## VPdAu (I4mm, #107), (1 1 0) slab, 5.8 Å film
DFT-LDA results
remark: doubtful: it includes the strain energy of another functional's geometry
surface energy: 2.25 J/m2